First-principles data

According to r2SCAN meta-GGA, LiRh6Be3Si (P-6m2) has a ρ_calc of 8.01 g cm⁻³, a cohesive energy E_c of 4.88 eV/atom and a D(E_F) of 0.709 per eV per atom. At the r²SCAN+rVV10 level, LiLa2RuO6 (R-3) shows a ρ_calc of 6.72 g cm⁻³ and a cohesive energy E_c of 6.15 eV/atom. At the r2SCAN meta-GGA level, RbCuZnF6 (Imma) shows a ρ_calc of 4.15 g cm⁻³, an energy relative to competing phases of -19 meV atom⁻¹ and a cohesive energy E_c of 3.61 eV/atom. According to r²SCAN+U, K2NiPdF6 (Fm-3m) has a ρ_calc of 4.19 g cm⁻³. According to DFT (PBE), RuBe2 (P-62m) has a ρ_calc of 6.19 g cm⁻³, an energy relative to competing phases of 340 meV atom⁻¹, a cohesive energy E_c of 4.72 eV/atom and a D(E_F) of 0.53 per eV per atom. At the r²SCAN+rVV10 level, Gd(OH)2Cl·H2O (C2/m) shows a ρ_calc of 4.07 g cm⁻³, an energy relative to competing phases of 48 meV atom⁻¹ and a cohesive energy E_c of 4.47 eV/atom. At the r2SCAN meta-GGA level, Hf2Ni3Be14 (R3m) shows a ρ_calc of 6.00 g cm⁻³, a cohesive energy E_c of 4.54 eV/atom and a D(E_F) of 0.31 per eV per atom. At the DFT (PBEsol) level, Li8Se3O (Pm-3m) shows a ρ_calc of 2.866 g cm⁻³, an average nearest-neighbor distance of 2.302 Å, a lattice parameter along the a axis of 5.633 Å, an average nearest-neighbor distance around O (CN = 8) of 2.231 Å and an average nearest-neighbor distance around Se (CN = 8) of 2.516 Å. According to r2SCAN meta-GGA, SrYNi4 (F-43m) has a ρ_calc of 7.23 g cm⁻³, an energy relative to competing phases of 169 meV atom⁻¹, a cohesive energy E_c of 4.18 eV/atom and a D(E_F) of 1.01 per eV per atom. According to DFT (PBE), TiFe (Cmmm) has a ρ_calc of 6.58 g cm⁻³, an energy relative to competing phases of 79 meV atom⁻¹, a cohesive energy E_c of 5.45 eV/atom and a D(E_F) of 0.35 per eV per atom. Experiment gives TiFe (CsCl type, Pm-3m) a density of 6.5 g/cm³. According to r2SCAN meta-GGA, VS3 (P21/m) has a ρ_calc of 3.29 g cm⁻³, an energy relative to competing phases of 42 meV atom⁻¹ and a cohesive energy E_c of 4.15 eV/atom. According to r²SCAN+rVV10, alpha-calcium fluoride has a ρ_calc of 3.26 g cm⁻³ and a cohesive energy E_c of 5.62 eV/atom. Experimentally, it has a density of 3.18 g/cm³ (natural) and a cohesive energy of 1548 kJ/mol. According to r²SCAN+rVV10, Sn2OClF (Cmme) has a ρ_calc of 5.38 g cm⁻³ and a cohesive energy E_c of 4.06 eV/atom. According to r²SCAN+rVV10, Ga3SbTe2 (P3m1) has a ρ_calc of 5.45 g cm⁻³, an energy relative to competing phases of 32 meV atom⁻¹ and a cohesive energy E_c of 3.13 eV/atom. At the r2SCAN meta-GGA level, SrCaNi2O6 (P3m1) shows a ρ_calc of 4.86 g cm⁻³ and a cohesive energy E_c of 4.92 eV/atom. At the r²SCAN+rVV10 level, IrO(OH) (R3m) shows a ρ_calc of 9.95 g cm⁻³, an energy relative to competing phases of 160 meV atom⁻¹ and a cohesive energy E_c of 4.70 eV/atom. According to r²SCAN+rVV10, wurtzite magnesium telluride has a ρ_calc of 3.77 g cm⁻³, an energy relative to competing phases of -493 meV atom⁻¹ and a cohesive energy E_c of 3.19 eV/atom. Experimentally, MgTe (P63mc) has a density of 3.86 g/cm³ (wurtzite, calculated (X-ray) density). Experimentally, MgTe (phase not stated) has a cohesive energy of 2.86 eV per atom (heats of formation). According to r²SCAN+rVV10, Cu4SeS3 (R-3m) has a ρ_calc of 5.00 g cm⁻³, an energy relative to competing phases of 50 meV atom⁻¹, a cohesive energy E_c of 3.78 eV/atom and a D(E_F) of 0.37 per eV per atom. At the r2SCAN meta-GGA level, CsRbSeO4 (C2/m) shows a ρ_calc of 4.17 g cm⁻³, an energy relative to competing phases of 34 meV atom⁻¹ and a cohesive energy E_c of 3.71 eV/atom. At the r2SCAN meta-GGA level, CsHgF3 (P63/mmc) (spin-restricted) shows a ρ_calc of 6.36 g cm⁻³ and a cohesive energy E_c of 2.92 eV/atom. At the DFT (PBE) level, CaSnGeF6 (Cc) shows a ρ_calc of 2.33 g cm⁻³, an energy relative to competing phases of 21 meV atom⁻¹ and a cohesive energy E_c of 4.50 eV/atom. At the r²SCAN+rVV10 level, LiCo2O4 (Fd-3m) shows a ρ_calc of 5.09 g cm⁻³, an energy relative to competing phases of -32 meV atom⁻¹, a cohesive energy E_c of 4.85 eV/atom and a D(E_F) of 0.58 per eV per atom. According to r²SCAN+rVV10, Nb2Sn5 (P-1) has a ρ_calc of 8.09 g cm⁻³, an energy relative to competing phases of 47 meV atom⁻¹, a cohesive energy E_c of 4.50 eV/atom and a D(E_F) of 0.47 per eV per atom. According to r2SCAN meta-GGA, Rb2OsO4 (C2/m) has a ρ_calc of 5.25 g cm⁻³ and a cohesive energy E_c of 4.44 eV/atom.